DFT results

When SrAg (orthorhombic, Pnma) is measured, the density is 5.13 g/cm³ (X-ray diffraction). Within r2SCAN, SrAg (Pnma) is found to have an energy above hull of 0.0 meV/atom, a cohesive energy of 2.62 eV/atom, a states at Fermi level of 0.52 per eV per atom, an unenhanced Sommerfeld coefficient of 2.44 mJ/(mol K²) and a density of 5.14 g/cm³.
Within r2SCAN, Eu2Tl3In (P3m1) is found to have an energy above hull of 4 meV/atom, a cohesive energy of 2.65 eV/atom, a states at Fermi level of 0.21 per eV per atom, an unenhanced Sommerfeld coefficient of 2.94 mJ/(mol K²), a density of 9.66 g/cm³ and a formation energy with spin-orbit coupling of -0.526 eV/atom.
Within r2SCAN, Au2Zn2Bi (I4/mmm) is found to have an energy above hull of 82 meV/atom, a cohesive energy of 2.52 eV/atom, a states at Fermi level of 0.35 per eV per atom, an unenhanced Sommerfeld coefficient of 4.15 mJ/(mol K²), a density of 12.47 g/cm³ and a formation energy with spin-orbit coupling of -0.100 eV/atom.
La2Ir3In5 (Cmc21) was studied in r2SCAN, where its energy above hull equals 29 meV/atom, its cohesive energy equals 4.72 eV/atom, its states at Fermi level equals 0.52 per eV per atom, its unenhanced Sommerfeld coefficient equals 12.2 mJ/(mol K²), its density equals 10.61 g/cm³ and its formation energy with spin-orbit coupling equals -0.590 eV/atom.
Dy3Pd2Ga9 (Immm) was studied in r2SCAN, where its energy above hull equals 0.0 meV/atom, its states at Fermi level equals 0.17 per eV per atom, its unenhanced Sommerfeld coefficient equals 5.7 mJ/(mol K²) and its density equals 8.83 g/cm³.
Within r2SCAN, Mo6Co7 (R-3m) is found to have an energy above hull of 83 meV/atom, a cohesive energy of 5.06 eV/atom, a states at Fermi level of 0.85 per eV per atom, an unenhanced Sommerfeld coefficient of 26.1 mJ/(mol K²) and a density of 9.84 g/cm³.
Within r2SCAN, Zr4SiSb7 (Pm) is found to have an energy above hull of 13 meV/atom, a cohesive energy of 4.40 eV/atom, a states at Fermi level of 0.25 per eV per atom, an unenhanced Sommerfeld coefficient of 7.0 mJ/(mol K²), a density of 7.40 g/cm³ and a formation energy with spin-orbit coupling of -0.628 eV/atom.
Ru5Rh (Amm2) was studied in r2SCAN, where its energy above hull equals 0.0 meV/atom, its cohesive energy equals 6.16 eV/atom, its states at Fermi level equals 0.76 per eV per atom, its unenhanced Sommerfeld coefficient equals 10.68 mJ/(mol K²) and its density equals 12.45 g/cm³.
Within r2SCAN, Ti3Nb2B6 (Cmmm) is found to have an energy above hull of 0.0 meV/atom, a cohesive energy of 6.77 eV/atom, a states at Fermi level of 0.30 per eV per atom, an unenhanced Sommerfeld coefficient of 7.8 mJ/(mol K²) and a density of 5.77 g/cm³.
Within r2SCAN+rVV10, La5Ge2Se2 (Cmce) is found to have an energy above hull of 102 meV/atom, a cohesive energy of 5.29 eV/atom, a states at Fermi level of 0.60 per eV per atom, an unenhanced Sommerfeld coefficient of 12.78 mJ/(mol K²) and a density of 6.60 g/cm³.
Within r2SCAN, Ti7Se12 (P-1) is found to have an energy above hull of 7 meV/atom, a cohesive energy of 4.65 eV/atom, a states at Fermi level of 0.40 per eV per atom, an unenhanced Sommerfeld coefficient of 17.9 mJ/(mol K²) and a density of 5.21 g/cm³.
Within r2SCAN, LaCu2F6 (C2/m) is found to have an energy above hull of 134 meV/atom, a cohesive energy of 4.67 eV/atom, a states at Fermi level of 0.30 per eV per atom, an unenhanced Sommerfeld coefficient of 6.30 mJ/(mol K²) and a density of 4.75 g/cm³.
Hf2Zr2C3O (R-3m) was studied in r2SCAN, where its energy above hull equals 34 meV/atom, its cohesive energy equals 7.75 eV/atom, its states at Fermi level equals 0.30 per eV per atom, its unenhanced Sommerfeld coefficient equals 5.68 mJ/(mol K²), its density equals 9.75 g/cm³ and its formation energy with spin-orbit coupling equals -1.521 eV/atom.
Within r2SCAN, LaNiRhSbP (P4/nmm) is found to have an energy above hull of 40 meV/atom, a cohesive energy of 5.00 eV/atom, a states at Fermi level of 0.36 per eV per atom, an unenhanced Sommerfeld coefficient of 4.30 mJ/(mol K²), a density of 8.11 g/cm³ and a formation energy with spin-orbit coupling of -1.006 eV/atom.
Within r2SCAN, Ba3Au4Zn2In2 (P-3m1) is found to have an energy above hull of 88 meV/atom, a cohesive energy of 3.07 eV/atom, a states at Fermi level of 0.55 per eV per atom, an unenhanced Sommerfeld coefficient of 14.3 mJ/(mol K²), a density of 8.25 g/cm³ and a formation energy with spin-orbit coupling of -0.574 eV/atom.
Within r2SCAN, CaHf4Ir5 (P4/mmm) is found to have an energy above hull of 45 meV/atom, a cohesive energy of 7.21 eV/atom, a states at Fermi level of 0.58 per eV per atom, an unenhanced Sommerfeld coefficient of 13.6 mJ/(mol K²), a density of 15.7 g/cm³ and a formation energy with spin-orbit coupling of -0.894 eV/atom.